Simulation summary

1. Fe2O(SO4)2 (space group C2/m): r²SCAN+U energy above hull 5 meV/atom, density 3.42 g/cm³
2. DyMoO4F (space group P21/c, no. 14): DFT-r2SCAN (remark: 4f levels left out) energy above hull 0.0 meV/atom, density 5.82 g/cm³
3. Tl2HgNpI6 (space group R3, no. 146): r²SCAN+U energy above hull 115 meV/atom, density 5.33 g/cm³
4. CsNa2InBr6 (space group R3, no. 146): r²SCAN+rVV10 energy above hull 67 meV/atom, cohesive energy 2.96 eV/atom, density 3.94 g/cm³
5. Fr3RbTe2O8 (space group P-3m1, no. 164): DFT-r2SCAN energy above hull 0.0 meV/atom, density 5.60 g/cm³, formation energy with spin-orbit coupling -1.489 eV/atom
6. Cs3LaI6 (space group P42/m, no. 84): r²SCAN+rVV10 energy above hull 0.0 meV/atom, cohesive energy 3.34 eV/atom, density 4.49 g/cm³, formation energy with spin-orbit coupling -1.793 eV/atom
7. Rb2MnO4 (space group Pnma, no. 62): r²SCAN+U energy above hull 0.0 meV/atom, density 3.75 g/cm³
8. Cs8I3Br5 (space group R-3m): r²SCAN+rVV10 energy above hull 47 meV/atom, cohesive energy 3.04 eV/atom, density 3.79 g/cm³, formation energy with spin-orbit coupling -1.910 eV/atom
9. CsRh3S5 (space group C2/m, no. 12): DFT-r2SCAN energy above hull 0.0 meV/atom, cohesive energy 4.28 eV/atom, density 5.58 g/cm³
10. Pb2Ge(SeO3)4 (space group P21/c): DFT-r2SCAN energy above hull 0.0 meV/atom, cohesive energy 3.95 eV/atom, density 5.92 g/cm³, formation energy with spin-orbit coupling -1.089 eV/atom [measured: Pb2Ge(SeO3)4 (monoclinic): density = 6.036 g/cm³ (single crystal, calculated from X-ray cell)]
11. Na2H4Te2O7 (space group P-1, no. 2): DFT-r2SCAN energy above hull 0.0 meV/atom, cohesive energy 3.69 eV/atom, density 3.56 g/cm³, formation energy with spin-orbit coupling -1.293 eV/atom
12. orthorhombic CaGeO3 perovskite: DFT-r2SCAN energy above hull 65 meV/atom, cohesive energy 5.37 eV/atom, density 5.15 g/cm³ [measured: density = 5.17 g/cm³ (perovskite)]
13. FeThF6 (space group I4/mmm, no. 139): r²SCAN+U energy above hull 104 meV/atom, density 4.18 g/cm³, formation energy with spin-orbit coupling -3.632 eV/atom
14. SrNiF6 (space group R-3m): r²SCAN+U energy above hull 0.0 meV/atom, density 4.48 g/cm³
15. C16H12Cl4N2 (space group P21/c): r²SCAN+rVV10 energy above hull 313 meV/atom, cohesive energy 4.92 eV/atom, density 1.63 g/cm³
16. TlC6OF5 (space group P-1, no. 2): r²SCAN+rVV10 energy above hull 357 meV/atom, cohesive energy 5.18 eV/atom, density 3.89 g/cm³, formation energy with spin-orbit coupling -0.863 eV/atom